r2SCAN+rVV10 run on C20H10ClFN2O (P-1) finished: mean net atomic charge of C from Bader analysis = 0.19 e, mean net atomic charge of H from Bader analysis = 0.09 e, mean net atomic charge of O from Bader analysis = -1.21 e, mean net atomic charge of N from Bader analysis = -1.27 e, mean net atomic charge of Cl from Bader analysis = -0.25 e, mean net atomic charge of F from Bader analysis = -0.69 e